DFT results

Within r²SCAN+rVV10, PuH2I3 (space group P-1, No. 2) is found to have a mean Bader atomic volume of plutonium of 23.0 Å³, a mean Bader atomic volume of hydrogen of 10.4 Å³ and a mean Bader atomic volume of iodine of 52.9 Å³.
Within r²SCAN+U, Na2CaCoO4 (space group I-4, No. 82) is found to have a mean Bader atomic volume of sodium of 8.2 Å³, a mean Bader atomic volume of calcium of 12.2 Å³, a mean Bader atomic volume of cobalt of 10.4 Å³ and a mean Bader atomic volume of oxygen of 15.6 Å³.
Th6Mg23 (space group Fm-3m) was studied in r2SCAN, where its mean Bader atomic volume of thorium equals 39.0 Å³ and its mean Bader atomic volume of magnesium equals 21.6 Å³.
Within r²SCAN+rVV10, Na4Bi3MnSe8 (space group R-3m, No. 166) is found to have a mean Bader atomic volume of sodium of 9.7 Å³, a mean Bader atomic volume of bismuth of 23.0 Å³, a mean Bader atomic volume of manganese of 12.4 Å³ and a mean Bader atomic volume of selenium of 35.4 Å³.
Within r2SCAN, SrMgCu10 (space group Pmmm, No. 47) is found to have a mean Bader atomic volume of strontium of 17.2 Å³, a mean Bader atomic volume of magnesium of 6.7 Å³ and a mean Bader atomic volume of copper of 15.1 Å³.
ScOF (space group Fddd, No. 70) was studied in r2SCAN, where its mean Bader atomic volume of scandium equals 8.4 Å³, its mean Bader atomic volume of oxygen equals 13.2 Å³ and its mean Bader atomic volume of fluorine equals 13.2 Å³.
FeF2 (space group C2/m, No. 12) was studied in r²SCAN+U, where its mean Bader atomic volume of iron equals 10.0 Å³ and its mean Bader atomic volume of fluorine equals 14.1 Å³.
Within r2SCAN, Rb5ErMo4O16 (space group P2/c, No. 13) is found to have a mean Bader atomic volume of rubidium of 25.6 Å³, a mean Bader atomic volume of erbium of 13.1 Å³, a mean Bader atomic volume of molybdenum of 11.1 Å³ and a mean Bader atomic volume of oxygen of 17.9 Å³.
Within r2SCAN, TiV2Au (space group P42/mmc) is found to have a mean Bader atomic volume of titanium of 11.3 Å³, a mean Bader atomic volume of vanadium of 12.7 Å³ and a mean Bader atomic volume of gold of 24.4 Å³.
Within r2SCAN, Ba2Mg2CuP3 (space group P63/mmc, No. 194) is found to have a mean Bader atomic volume of barium of 26.7 Å³, a mean Bader atomic volume of magnesium of 6.7 Å³, a mean Bader atomic volume of copper of 17.8 Å³ and a mean Bader atomic volume of phosphorus of 36.9 Å³.
Within r2SCAN, Ag3Ga4 (space group P-1, No. 2) is found to have a mean Bader atomic volume of silver of 18.4 Å³ and a mean Bader atomic volume of gallium of 16.8 Å³.
Ta6WAl (space group Pm-3, No. 200) was studied in r2SCAN, where its mean Bader atomic volume of tantalum equals 17.4 Å³, its mean Bader atomic volume of tungsten equals 21.4 Å³ and its mean Bader atomic volume of aluminum equals 14.5 Å³.
Within r2SCAN, ScZr2AlN (space group P4/mmm, No. 123) is found to have a mean Bader atomic volume of scandium of 11.4 Å³, a mean Bader atomic volume of zirconium of 17.1 Å³, a mean Bader atomic volume of aluminum of 28.6 Å³ and a mean Bader atomic volume of nitrogen of 12.7 Å³.
Mg2Pt2Al3 (space group C2/m, No. 12) was studied in r2SCAN, where its mean Bader atomic volume of magnesium equals 6.2 Å³, its mean Bader atomic volume of platinum equals 38.1 Å³ and its mean Bader atomic volume of aluminum equals 10.4 Å³.
LaIr2P (space group P6222) was studied in r2SCAN, where its mean Bader atomic volume of lanthanum equals 20.2 Å³, its mean Bader atomic volume of iridium equals 19.9 Å³ and its mean Bader atomic volume of phosphorus equals 15.3 Å³.
Within r2SCAN, Sr3Sc2O5Se (space group P4/mmm, No. 123) is found to have a mean Bader atomic volume of strontium of 17.6 Å³, a mean Bader atomic volume of scandium of 8.7 Å³, a mean Bader atomic volume of oxygen of 14.8 Å³ and a mean Bader atomic volume of selenium of 38.5 Å³.
Within r2SCAN, Sr3GeO5 (space group P-43m, No. 215) is found to have a mean Bader atomic volume of strontium of 18.2 Å³, a mean Bader atomic volume of germanium of 8.3 Å³ and a mean Bader atomic volume of oxygen of 17.2 Å³.
Y2WO4(TeO3)2 (space group C2/c, No. 15) was studied in r2SCAN, where its mean Bader atomic volume of yttrium equals 12.4 Å³, its mean Bader atomic volume of tungsten equals 9.1 Å³, its mean Bader atomic volume of tellurium equals 16.3 Å³ and its mean Bader atomic volume of oxygen equals 13.3 Å³.
BaAgAs (space group P-6m2) was studied in r²SCAN+rVV10, where its mean Bader atomic volume of barium equals 27.2 Å³, its mean Bader atomic volume of silver equals 24.6 Å³ and its mean Bader atomic volume of arsenic equals 30.5 Å³.
Y2CoZn2 (space group C2/m, No. 12) was studied in r2SCAN, where its mean Bader atomic volume of yttrium equals 17.4 Å³, its mean Bader atomic volume of cobalt equals 20.3 Å³ and its mean Bader atomic volume of zinc equals 23.1 Å³.
Within r2SCAN, Mn4ZnInN2 (space group P-6m2, No. 187) is found to have a mean Bader atomic volume of manganese of 11.3 Å³, a mean Bader atomic volume of zinc of 17.5 Å³, a mean Bader atomic volume of indium of 21.7 Å³ and a mean Bader atomic volume of nitrogen of 10.9 Å³.
Within r2SCAN, Y2Pd4ZnGe3 (space group P-4m2, No. 115) is found to have a mean Bader atomic volume of yttrium of 16.0 Å³, a mean Bader atomic volume of palladium of 20.5 Å³, a mean Bader atomic volume of zinc of 14.2 Å³ and a mean Bader atomic volume of germanium of 17.8 Å³.
Y2Ni3RhP4 (space group P-4m2, No. 115) was studied in r2SCAN, where its mean Bader atomic volume of yttrium equals 14.0 Å³, its mean Bader atomic volume of nickel equals 11.9 Å³, its mean Bader atomic volume of rhodium equals 16.8 Å³ and its mean Bader atomic volume of phosphorus equals 16.4 Å³.
Within r²SCAN+U, Sr2CoPtO6 (space group P-1, No. 2) is found to have a mean Bader atomic volume of strontium of 15.4 Å³, a mean Bader atomic volume of cobalt of 7.4 Å³, a mean Bader atomic volume of platinum of 11.3 Å³ and a mean Bader atomic volume of oxygen of 11.9 Å³.